Simulation summary

With DFT (PBEsol), we obtain for the Mo_Al defect in B2 FeAl (site fraction 1/16) a near-Fermi-level density of states (DOS, window half-width ≈ 0.4 eV) of 1.072 states/eV per atom, an electron spin polarization in an energy window around E_F of -48.77 % and a maximum local spin moment of 0.825 μ_B.
Calculations on RbPtO6I [P312] (+1.6% biaxial strain in the (11-20) plane, other dimensions held) with DFT (PBEsol) yield a lowest optical phonon frequency at Γ (imaginary shown as negative) of 59.39 1/cm, a direction-averaged optical dielectric constant of 4.175 and a direction-averaged n(0) of 2.043.
Calculations on CuOsCl6 [#12] with r²SCAN+U+rVV10 yield a volume of 22.8 Å³/atom.
With r2SCAN meta-GGA, we obtain for Ba2MnPd4As3 [#115] a calculated density of 7.73 g cm⁻³.
Calculations on a dilute Si solute in ε-Fe5Al8 with r2SCAN meta-GGA (remark: it replaces Al; with a chemical potential of -0.25 eV for the replaced atom) yield a solution enthalpy referenced to the pure solute element of -0.15 eV.
With r2SCAN meta-GGA, we obtain for Li2CaN [#156] (spin-orbit: if heavy) a phonon-limited resistivity at 300 K along the most conductive direction (r2SCAN, with any spin-orbit correction) of 18.86 uOhm cm, a r2SCAN electrical resistivity anisotropy ratio (max/min, including any SOC correction) of 414.30, a r2SCAN Ziman electron-phonon resistivity at 77 K, SOC-corrected where applicable of 2.82 uOhm cm, a (1/ρ)(dρ/dT) of the phonon-limited resistivity at 300 K in r2SCAN with any SOC correction of 0.416 % per K, a r2SCAN Drude scattering time τ of electrons at 300 K, including any SOC correction of 23.0 fs and a plasma frequency (r2SCAN, with any SOC correction) of 2.75 eV.
Calculations on Na2YLiI5Br [#1] with DFT (PBEsol) yield a computed electronic band gap of 3.24 eV.
Calculations on UAl2 [#227] with r2SCAN meta-GGA yield an optical reflectivity R at 450 nm of 58 %, an optical reflectivity R at 550 nm of 58 %, an optical reflectivity R at 633 nm of 60 % and an optical reflectivity R at 650 nm of 61 %.
With r²SCAN+rVV10, we obtain for AgGaSnS4 [I-4] a bulk modulus B_0 of 38 GPa.
With PBE+D3, we obtain for half-Heusler ErPdBi a heat of formation of -0.93 eV/atom.
With r²SCAN with HSE06 band edges, we obtain for the V_Ba defect in podlesnoite (BaCa2(CO3)2F2) (remark: further charges may be stable) a ZPL of the conduction-band-to-defect transition (initial charge state -1) of 4.56 eV, a reorganization energy for electron capture by the q = -1 defect of 1.37 eV, a mean phonon energy of the q → q − 1 electron-capture transition with q = -1 of 77 meV, a lower bound on the electron–phonon coupling strength (Huang–Rhys S) for electron capture at defect charge -1 of 17.8, a classical NMP barrier (e⁻ capture, initial charge state -1) of 1.85 eV and a vertical emission energy for radiative electron capture by the -1 state of 3.19 eV.
Calculations on HfAg9 [C2/m] with r2SCAN meta-GGA yield a heat of formation of 0.03 eV/atom.
With r2SCAN meta-GGA, we obtain for La3Ag4In4 [#71] a volume of 25.3 Å³/atom.
With r2SCAN meta-GGA, we obtain for CsInBr3 [#148] (remark: without LO-TO splitting) a highest optical phonon frequency at Γ of 158 1/cm.
Calculations on C substituting for Si at the C49-TiSi2(131)/Si(111) interface (1.3×10¹⁴ cm⁻²) with r2SCAN meta-GGA (remark: another sort of site lies lower; an idealized interface; this method failed its lab check) yield an electron SBH of 0.65 eV and a Schottky barrier height for holes of 0.13 eV.
With r2SCAN meta-GGA, we obtain for a largely disordered Sr3Ir/a-HfO2 gate stack (remark: a learned potential made the glass; this method failed its lab check) a WF_eff of 3.446 eV.
With r2SCAN meta-GGA, we obtain for HfZrSbAs [P63mc] a ratio of absorption cross-section to particle volume for a small sphere suspended in water at wavelengths of 400 to 700 nm of 13 μm²/μm³ and a ratio of absorption cross-section to particle volume for a small sphere suspended in water at wavelengths of 700 to 1350 nm of 6.0 μm²/μm³.
Calculations on YScV2O8 [#119] with r2SCAN meta-GGA yield a c_V(298 K) of 0.606 J g⁻¹ K⁻¹.
Calculations on amorphous La0.7Ti0.3O1N0.43 on GaN with r²SCAN with hybrid band edges (remark: a learned potential made the glass; this method failed a lab check: barrier for electrons) yield a conduction band offset (La0.7Ti0.3O1N0.43 relative to GaN) of 1.162 eV.
With r2SCAN meta-GGA, we obtain for Sr3AgSbO6 [#167] (T/K = 600) a lattice heat conductivity of 1.4 W m-1 K-1, a lattice thermal conductivity κ_pure of isotopically pure material of 1.4 W m-1 K-1, a lattice thermal conductivity κ_L for 100 nm grains of 1.2 W m-1 K-1, a lattice thermal diffusivity of 0.51 mm²/s, a volumetric heat capacity at constant volume of 2.66 MJ/(m³ K) and a C_v-weighted anharmonic phonon linewidth as % of frequency of 7.6.
Calculations on CoSb3(PO4)6 [#1] with r²SCAN+U yield an energy above the hull (EAH) of 0.0 meV per atom, a calculated density of 3.74 g cm⁻³ and a spin-orbit-corrected formation energy per atom of -2.096 eV/atom.
Calculations on LiBiSSe [R3m] with r2SCAN meta-GGA yield a heat of formation of -0.84 eV/atom.
Calculations on Ti5FeRh4 [P4/mmm] with r2SCAN meta-GGA yield an avg. Bader vol. (Ti) of 9.7 Å^3, an avg. Bader vol. (Fe) of 16.2 Å^3 and an avg. Bader vol. (Rh) of 20.0 Å^3.
Calculations on SrNi2Si [#59] with r2SCAN meta-GGA yield a T_c (μ* = 0.10) of 0.00 K and a T_c (μ* = 0.16) of 0.00 K.